Computed values

According to DFT-r2SCAN, Y3CrAl3Ge2 (No. 189) has an enthalpy of formation of -0.69 eV per atom.
Experimentally, TiNi (Pm-3m) has a formation enthalpy of -67 kJ/mol, or -0.347 eV/atom (B2). At the DFT-r2SCAN level, B2 nitinol shows an enthalpy of formation of -0.33 eV per atom.
According to rev-vdW-DF2, CVMo (No. 156) (1 + 1 superlattice) (remark: doubtful: it includes the strain energy of another functional's geometry) has an enthalpy of formation of -0.36 eV per atom.
At the optB86b-vdW level, TmPtSb (F-43m) shows an enthalpy of formation of -1.20 eV per atom.
According to DFT-r2SCAN, Ba6Ni25S27 (No. 221) has an enthalpy of formation of -0.83 eV per atom.
According to r2SCAN0, BaMn2P2 (No. 139) has an enthalpy of formation of -1.12 eV per atom.
At the DFT-r2SCAN level, W2FeB2 (P4/mbm) shows an enthalpy of formation of -0.38 eV per atom.
At the r2SCAN+rVV10 level, InGaSiSe2 (No. 156) shows an enthalpy of formation of -0.52 eV per atom.
According to DFT-r2SCAN, NiPb2Bi2 (No. 100) has an enthalpy of formation of 0.06 eV per atom.
At the DFT-PBEsol level, Al5GaPAs2Sb3 (No. 8) shows an enthalpy of formation of -0.24 eV per atom.
According to DFT-r2SCAN, Au2HfAl (Fm-3m) has an enthalpy of formation of -0.52 eV per atom.
According to DFT-r2SCAN, Y3Ni2BeB6 (No. 65) has an enthalpy of formation of -0.56 eV per atom.
At the DFT-r2SCAN level, SnSbO4 (No. 109) shows an enthalpy of formation of -1.53 eV per atom.
According to DFT-r2SCAN, RaNp(PO4)2 (No. 15) has an enthalpy of formation of -3.06 eV per atom.
According to rev-vdW-DF2, KLiSn4Cl10 (No. 97) (remark: doubtful: it includes the strain energy of another functional's geometry) has an enthalpy of formation of -1.35 eV per atom.
According to DFT-r2SCAN, Ti3NbC2 (No. 166) has an enthalpy of formation of -0.67 eV per atom.
According to DFT (LDA), Pd2CuSn4 (R-3m) has an enthalpy of formation of -0.30 eV per atom.
At the DFT-r2SCAN level, Y2MgRu5Si2 (No. 127) shows an enthalpy of formation of -0.53 eV per atom.
According to r2SCAN+U, Sr9Ni7O21 (No. 167) has an enthalpy of formation of -2.07 eV per atom.
At the DFT-r2SCAN level, Co6Al5Ge (No. 65) (remark: doubtful: it includes the strain energy of another functional's geometry) shows an enthalpy of formation of -0.49 eV per atom.
At the AM05 level, Cu3VS3Se (No. 160) shows an enthalpy of formation of -0.55 eV per atom.
At the DFT-r2SCAN level, BaGaON (Pbca) shows an enthalpy of formation of -1.50 eV per atom.
At the DFT-r2SCAN level, La2In3Sn3 (No. 47) shows an enthalpy of formation of -0.60 eV per atom.
At the RPA@r2SCAN level, NiPdTi2 (No. 6) (remark: doubtful: it includes the strain energy of another functional's geometry) shows an enthalpy of formation of -0.42 eV per atom.